First-principles data

formula, symmetry, system, theory, remark, result, experiment
Th₂AmO₆, P3̄m1, -, r2SCAN, -, abs(m_spin) on Am (SOC) 4.47 μB, -
Li₄Ge₅O₁₂, P1̄, -, r2SCAN, -, energy above the convex hull 1 meV per atom; crystal binding energy relative to isolated atoms 4.84 eV atom⁻¹; density 4.66 g cm⁻³, -
defect chalcopyrite zinc gallium telluride, -, electrons, HSE06 with spin–orbit coupling, -, "S (300 K, doping 1e+18 cm⁻³) -415 μV/K; S (300 K, doping 1e+19 cm⁻³) -236 μV/K; S (300 K, doping 1e+20 cm⁻³) -113 μV/K; S (300 K, doping 1e+21 cm⁻³) -42 μV/K", -
C₁₁H₁₁ClN₅O₇Re, P1̄, -, r2SCAN+rVV10, -, Cl quadrupolar coupling constant CQ (absolute value) 0.791 MHz; highest ν_NQR(Cl) 0.452 MHz, -
MgInBr₂Cl, P4/mmm, under uniaxial strain of +2% in the [110] direction, HSE06, -, lowest zone-centre optic mode frequency (negative when imaginary) -30.00 cm⁻¹, -
La₄Ni₂In₅, P2/m, -, r2SCAN, -, g(EF) 0.72 per eV per atom, -
Au₃TaTe₄, P4̄3m, -, r2SCAN and r2SCAN+rVV10, -, highest linear electro-optical (Pockels) coefficient 1.92 pm/V; maximum electro-optic figure of merit n³r 57.4 pm/V; maximum n³r/ε with ε along the applied field 5.42 pm/V; optical index n 3.104, -
Ga₅P₃Se₃, Pmm2, "P antisite on the Ga site, lattice site 1a (0 0 0), growth environment most favourable for its incorporation", r2SCAN with HSE06 band edges, further charges may be stable, defect formation energy at the valence band maximum (q = 0) 2.08 eV; defect formation energy at the valence band maximum (q = -1) 3.23 eV; defect formation energy at the valence band maximum (q = -2) 4.81 eV, -
V₅Sn, Cmmm, "(100) slab, 6.5 Å thick", r2SCAN+D3(BJ), -, density of states within about 0.2 eV of the Fermi energy 1.215 states/eV per atom, -
Sr₅Co₂F₁₆, Ccce, -, r2SCAN+U, -, largest spin magnetic moment in an atom-centered sphere 3.15 μB; energy difference E_non-AM − EAM between the most stable non-altermagnetic and altermagnetic orders -0.6 meV per magnetic atom, -
HfRh₄Zn₂In, P4/mmm, -, r2SCAN, -, ρλ product along the least favorable axis 27.8 ×10⁻¹⁶ Ω m², -
BiCr8Mo7F48, R-3, -, r2SCAN+U, the magnetic order is undecided, net magnetic moment μ 0.05 Bohr magnetons per atom, -
PdAuSn₄, P4/mmm, "Sb-on-Sn substitution, 1/16 substitution", SOGGA11, -, density of states within about 0.4 eV of the Fermi energy 0.458 states/eV per atom, -
KNaBeGeI₆, R3, -, HSE06, -, calculated VBM–CBM gap 3.80 eV, -
PuBr3-type neodymium(III) bromide, -, electrons, HSE06, -, maximum PF/τ at 300 K 4.4 ×10¹⁰ W/(m K² s); maximum PF/τ at 600 K 12 ×10¹⁰ W/(m K² s); maximum PF/τ at 900 K 23 ×10¹⁰ W/(m K² s), -
Al/ZnO(101̄0) stack, -, -, r2SCAN with HSE06 band edges, this method failed its lab check, electron barrier height -0.67 eV; hole barrier height 3.17 eV, "Al on ZnO: Schottky barrier for electrons = 0 eV (single crystal, nonpolar face, vacuum-cleaved)"
Pmmn Cu3Sn(021) on P6/mmm TaB2(10-11), -, -, r2SCAN+rVV10, -, W_sep 2.15 J/m^2; closest atomic contact across the interface 2.08 Å; ΔΦ (Cu₃Sn relative to TaB₂) 0.03 eV, -
rutile stannic oxide, P4₂/mnm, -, r2SCAN, -, lowest zone-centre optic mode frequency (negative when imaginary) 119.1 cm⁻¹, -
C₇H₁₂O₄, P1̄, -, r2SCAN+rVV10 shifted to the HSE06 gap, -, n(0) 1.59; ε_inf 2.53; refractive index at 589 nm 1.61; optical birefringence (λ → ∞) 0.101; birefringence Δn at 589 nm 0.105; Abbe's number 64, -
C₁₆H₁₄INO, P2₁, -, r2SCAN+rVV10, -, heat of formation 0.01 eV atom⁻¹, -
BeIn₂Se₄, I4̄2m, -, r2SCAN+rVV10, -, maximum phonon frequency 499 cm⁻¹; highest zone-center longitudinal optical phonon frequency 495 cm⁻¹; average phonon frequency ⟨ω⟩ 184 cm⁻¹; θD (from mean phonon frequency) 354 K; width of the largest phonon bandgap 149 cm⁻¹; ZPVE 34.3 meV per atom, -
TiGe₂O₆, P3̄1m, -, WC, -, directionally averaged hole effective mass (harmonic mean) 1.002 m0; GH 137.3 GPa; Young's modulus (Voigt–Reuss–Hill average) 344.8 GPa; C11 429.1 GPa; C12 172.1 GPa, -
ZnSbF₅, P2₁/c, -, HSE06, -, ε_inf 2.60; optical index n 1.61; n_max − n_min 0.054; reflectance in the transparent region below the gap 0.055; electronic polarizability volume 8.12 Å³ per formula unit, -
Rb₂CuScCl₆, Fm3̄m, temperature: 300, Boltzmann equation in r2SCAN+U+rVV10, -, "mean relative phonon linewidth at 300 K (BTE, r2SCAN+U) 24.28 %", -